{"compound": "GeSiS4", "space_group": "I-4", "method": "r2SCAN", "largest linear electro-optic coefficient [pm/V]": 4.34, "largest EO figure of merit n³r [pm/V]": 50.7, "highest n³r normalized by the relative permittivity in the field direction [pm/V]": 6.72}